Calculated properties

[HISS] Co2B (I4/mcm): net magnetic moment = 3.14 μB per formula unit
[DFT-HSE06] SrCu2SbF8 (P-1) (remark: another spin order may be lower): net magnetic moment = 1.00 μB per formula unit
[DFT-PBEsol] intermetallic Y3Co7Cu2 (R-3m, No. 166): net magnetic moment = 6.77 μB per formula unit
[r²SCAN+rVV10] silver manganese indium selenide AgMn2InSe4 (I-4, No. 82): net magnetic moment = 0.00 μB per formula unit
[DFT-r2SCAN] barium cobalt oxide Ba2Co2O5 (Cc, No. 9): net magnetic moment = 0.00 μB per formula unit
[DFT (LDA)] FePdNi6 (P4/mmm): net magnetic moment = 6.42 μB per formula unit
[PBEsol+SOC] terbium ruthenium boride TbRu2B2 (I4/mmm, No. 139) (remark: another spin order may be lower): net magnetic moment = 6.04 μB per formula unit
[DFT-r2SCAN] intermetallic PtAu5Cd (Cm, No. 8): net magnetic moment = 0.00 μB per formula unit
[DFT-r2SCAN] intermetallic Ca2Cu2Ga (Immm, No. 71): net magnetic moment = 0.00 μB per formula unit
[MGGAC] Hf2FeRh (P4/mmm) (remark: other calculations of this phase find no net moment): net magnetic moment = 0.82 μB per formula unit
[DFT-r2SCAN] EuAg23MgRh7F48 (P1, No. 1) (remark: the magnetic order is undecided): net magnetic moment = 6.62 μB per formula unit
[DFT-PBEsol] FeRhNi2 (F-43m) (remark: another spin order may be lower): net magnetic moment = 4.90 μB per formula unit
[DFT-r2SCAN] copper manganese fluoride CuMnF4 (Cmmm, No. 65) (remark: another spin order may be lower): net magnetic moment = 4.00 μB per formula unit
[DFT-r2SCAN] TlIrF8 (P-1): net magnetic moment = 0.00 μB per formula unit
[rVV10] copper oxide Cu4O3 (I41/amd, No. 141) (remark: in its own antiferromagnetic order): net magnetic moment = 0.00 μB per formula unit
[r²SCAN+rVV10] CaMgP2Se6 (P-1, No. 2): net magnetic moment = 0.00 μB per formula unit
[DFT-r2SCAN] zirconium copper phosphide Zr6Cu3P8 (R-3m, No. 166): net magnetic moment = 0.00 μB per formula unit
[mTASK] intermetallic CoAg2Cu2 (I4/mmm, No. 139) (remark: another spin order may be lower): net magnetic moment = 1.92 μB per formula unit
[DFT-PBEsol] Tl2Ba2CuO6 (I4/mmm): net magnetic moment = 0.00 μB per formula unit
[DFT-PBEsol] Nb2Mn (I4/mcm): net magnetic moment = 0.45 μB per formula unit
[DFT-HSE06] intermetallic CoNi2Cu2Al5 (P4mm, No. 99) (remark: another spin order may be lower): net magnetic moment = 1.25 μB per formula unit
[DFT-HSE06] UPd2Ga3 (P6/mmm) (remark: not the ground state): net magnetic moment = 2.63 μB per formula unit
[HISS] Co3Ga2SnGe (C2/c) (remark: another spin order may be lower): net magnetic moment = 2.72 μB per formula unit
[DFT-r2SCAN] strontium cobalt palladium silicide Sr2CoPd2Si (C2/m, No. 12): net magnetic moment = 0.00 μB per formula unit
[DFT-PBE] cesium platinum iodide Cs3PtI (R-3, No. 148): net magnetic moment = 0.00 μB per formula unit
[DFT-r2SCAN] barium gold arsenide BaAu2As4 (Fddd, No. 70): net magnetic moment = 0.00 μB per formula unit
[DFT-r2SCAN] CuZnS2 (P3m1): net magnetic moment = 0.00 μB per formula unit
[r²SCAN+U] CrTiTaO6 (P42nm): net magnetic moment = 0.00 μB per formula unit
[WC] calcium zirconium ruthenium oxide Ca2ZrRuO6 (C2/m, No. 12) (remark: another spin order may be lower): net magnetic moment = 2.0 μB per formula unit
[DFT-r2SCAN] titanium selenide Ti5Se4 (I4/m, No. 87): net magnetic moment = 0.00 μB per formula unit
[DFT-r2SCAN] La2SiO5 (P21/c): net magnetic moment = 0.00 μB per formula unit
[r²SCAN+rVV10] strontium dioxide (SrO2) (Pa-3, No. 205): net magnetic moment = 0.00 μB per formula unit